Simulation summary

formula & symmetry & system & theory & surface energy [J/m²] \\
\hline
VMoReN3 & R-3m & (0001) surface & r²SCAN & 1.68 \\